Ba2ZnSi2S7 [C2/c], at 600 K by r2SCAN+rVV10 -> lattice contribution to the thermal conductivity along a within one grain of size 100 nm 0.86 W/(m·K), lattice contribution to the thermal conductivity along b within one grain of size 100 nm 0.72 W/(m·K), grain-interior phonon thermal conductivity parallel to c at 100 nm grain size 0.93 W/(m·K)
LaAu2(SO4)4 [C2/m], at 300 K by r2SCAN -> lattice contribution to the thermal conductivity along a within one grain of size 100 nm 1.1 W/(m·K), lattice contribution to the thermal conductivity along b within one grain of size 100 nm 2.4 W/(m·K), grain-interior phonon thermal conductivity parallel to c at 100 nm grain size 1.1 W/(m·K)